PBEsol+SOC run on Mg₃MnY₂ in P4/mmm finished: density of states within about 0.2 eV of the Fermi level = 0.980 states/eV per atom, largest spin moment on one atom = 3.618 μB, largest orbital moment on one atom, in size = 0.020 μB